Computed values

We ran MACE-MPA-0+D3(BJ) (machine-learned potential) on Ga2TeSe (R3m, no. 160) and found that its unit cell volume (hexagonal axes) is 323.5 Å³ and its number of atoms in the cell is 12.
We ran DFT (PBEsol) on Al2Fe5Si (Fmmm, no. 69) and found that its unit cell volume (32 atoms) is 346.2 Å³.
When Pd2Nb (Immm, no. 71) is calculated with DFT (r2SCAN), the unit cell volume is 93.60 Å³ and the number of atoms in the cell is 6.
We ran DFT (PBEsol) on MnAu (Pm-3m, no. 221) (remark: not the ground state) and found that its unit cell volume (2 atoms) is 31.41 Å³.
When Cs2ZrF6 (P-3m1) is calculated with DFT (r2SCAN), the unit cell volume is 176.7 Å³ and the number of atoms in the cell is 9.
We ran hybrid DFT (HSE06) on GaInAg2O4 (P-3m1, no. 164) and found that its unit cell volume (8 atoms) is 107.2 Å³.
We ran optB86b-vdW on Bi4GeTe7 (P-3m1) and found that its unit cell volume is 399.5 Å³ and its number of formula units Z is 1.
We ran DFT (PBE) on AlCuNi (Cm, no. 8) and found that its unit cell volume is 148.3 Å³ and its number of atoms in the cell is 12.
We ran DFT (r2SCAN) on K3YbS3O12 (Cc, no. 9) and found that its unit cell volume is 1153 Å³, its number of atoms in the cell is 76 and its volume per atom is 15.17 Å³.
When Sr2Au2Bi (Cmmm) is calculated with DFT (r2SCAN), the unit cell volume is 284.9 Å³, the number of formula units Z is 2 and the volume per atom is 28.49 Å³.
We ran r2SCAN+rVV10 on Ga37As34 (P3m1, no. 156) and found that its unit cell volume is 1614 Å³ and its number of atoms in the cell is 71.
We ran rev-vdW-DF2 on AlYBN3 (Cmcm, no. 63) and found that its unit cell volume (24 atoms) is 264.9 Å³.
We ran DFT (r2SCAN) on CdSrSbAs (Pnma, no. 62) and found that its unit cell volume (16 atoms) is 441.1 Å³.
When Al2InN3 (P3m1, no. 156) is calculated with DFT (PBEsol), the unit cell volume is 72.40 Å³ and the number of atoms in the cell is 6.
When Pd4W (I4/m, no. 87) is calculated with DFT (r2SCAN), the unit cell volume is 148.0 Å³, the number of formula units Z is 2 and the volume per atom is 14.80 Å³.
We ran DFT (r2SCAN) on AlSe2 (P1, no. 1) and found that its unit cell volume is 154.4 Å³ and its number of atoms in the cell is 6.